Task: estimate the r²SCAN result for orthorhombic CsGaVO<sub>4</sub> (space group Imm2).
Answer: magnetic moment 0.00 μB per formula unit

Q: What does r²SCAN+rVV10 give for tetragonal LiCO<sub>2</sub>Br (space group I4/m)?
A: The total magnetic moment is 0.00 μB/formula unit.

Task: estimate the r²SCAN result for La5Sc4 (space group I4/mmm).
Answer: magnetic moment 3.02 μB/formula unit

Task: estimate the r²SCAN result for orthorhombic MnThTe<sub>3</sub> (space group Cmcm).
Answer: total spin moment per formula unit 0.00 μB

Q: What does r²SCAN+rVV10 give for tetragonal BeICl (space group P4<sub>2</sub>/nmc)?
A: The total spin moment is 0.00 μB/formula unit.

Q: What does HSE06 give for CuGa2AsTe2 (space group I-4m2)?
A: The net magnetic moment is 0.00 μB per formula unit.

Q: What does r²SCAN give for tetragonal Pu<sub>2</sub>AsP (space group P4/mmm) (remark: another spin order may be lower)?
A: The total spin moment per formula unit is 10.00 μB.

Task: estimate the r²SCAN result for rhombohedral Nb<sub>3</sub>Ni<sub>7</sub>B<sub>2</sub> (space group R-3m).
Answer: total magnetic moment 0.00 μB/formula unit

Q: What does r²SCAN+U give for rhombohedral InMoF<sub>6</sub> (space group R-3)?
A: The total spin moment is 3.00 μB per formula unit.

Task: estimate the r²SCAN result for BaMn2Sb2O8 (space group R-3).
Answer: net moment per formula unit 0.00 μB

Q: What does PBE give for hexagonal Ti<sub>2</sub>InB<sub>2</sub> (space group P-6m2)?
A: The magnetic moment is 0.00 μB per formula unit.

Q: What does PBE give for cubic Fe<sub>2</sub>RuPb (space group Fm-3m) (remark: another spin order may be lower)?
A: The total spin moment per formula unit is 5.80 μB.

Task: estimate the LAK result for orthorhombic MnSO<sub>4</sub> (space group Cmcm) (remark: other calculations of this phase find no net moment).
Answer: magnetic moment per formula unit 5.00 μB

Q: What does PBEsol give for orthorhombic Li<sub>2</sub>ZnGeO<sub>4</sub> (space group Pmn2<sub>1</sub>)?
A: The total spin moment is 0.00 μB/formula unit.

Q: What does r²SCAN give for tetragonal Ni<sub>5</sub>Fe<sub>4</sub>Te<sub>4</sub> (space group I4/m)?
A: The magnetic moment is 0.00 μB/formula unit.

Q: What does r²SCAN give for Ca3NpN4 (space group I4/mmm)?
A: The total magnetic moment is 0.00 μB/formula unit.

Q: What does PBEsol give for tetragonal Mn<sub>5</sub>Fe<sub>2</sub>Co<sub>7</sub> (space group P4/mmm) (remark: another spin order may be lower)?
A: The magnetic moment is 29.39 μB per formula unit.

Task: estimate the r²SCAN result for triclinic Li<sub>18</sub>Cd<sub>11</sub>Sn<sub>9</sub>AsHS<sub>39</sub> (space group P1).
Answer: magnetic moment 0.00 μB/formula unit

Task: estimate the r²SCAN result for rhombohedral PdAu<sub>3</sub>Bi<sub>2</sub> (space group R-3m).
Answer: magnetic moment 0.00 μB per formula unit

Q: What does r²SCAN+rVV10 give for hexagonal SrAg<sub>2</sub> (space group P6/mmm)?
A: The net magnetic moment is 0.00 μB per formula unit.

Task: estimate the r²SCAN result for tetragonal PaPt<sub>8</sub> (space group I4/mmm).
Answer: net moment 0.00 μB/formula unit

Q: What does PBEsol give for orthorhombic MnPt<sub>2</sub>Ni<sub>3</sub> (space group Pmmm) (remark: doubtful; another spin order may be lower)?
A: The magnetic moment per formula unit is 4.74 μB.

Q: What does r²SCAN give for orthorhombic KP<sub>4</sub>N<sub>7</sub> (space group Pnma)?
A: The magnetic moment is 0.00 μB per formula unit.

Task: estimate the optB86b-vdW result for trigonal Bi<sub>5</sub>Te<sub>4</sub> (space group P-3m1).
Answer: net moment 0.00 μB/formula unit

Task: estimate the r²SCAN result for hexagonal Tm<sub>2</sub>PdGe<sub>3</sub> (space group P6/mmm) (remark: 4f moments left out).
Answer: net magnetic moment 0.00 μB/formula unit

Q: What does r²SCAN+rVV10 give for Ba6PdAs2N (space group P21/c)?
A: The magnetic moment is 1.0 μB/formula unit.

Task: estimate the r²SCANh result for rhombohedral Sc<sub>2</sub>Te<sub>3</sub> (space group R-3m).
Answer: net moment 0.00 μB/formula unit

Q: What does RPBE give for hexagonal Y<sub>5</sub>Pb<sub>3</sub> (space group P6<sub>3</sub>/mcm)?
A: The total spin moment is 0.00 μB/formula unit.

Task: estimate the r²SCAN+rVV10 result for orthorhombic BaScPd<sub>2</sub> (space group Pmmn).
Answer: net magnetic moment 0.00 μB/formula unit

Task: estimate the r²SCAN result for orthorhombic SrYV<sub>2</sub>O<sub>6</sub> (space group Pmn2<sub>1</sub>).
Answer: net moment per formula unit 0.00 μB

Task: estimate the HSE06 result for rhombohedral LaInBiN (space group R3m).
Answer: total magnetic moment 0.00 μB per formula unit

Task: estimate the r²SCAN result for orthorhombic Ba<sub>2</sub>Nb<sub>3</sub>O<sub>9</sub> (space group Cmmm).
Answer: magnetic moment 0.00 μB/formula unit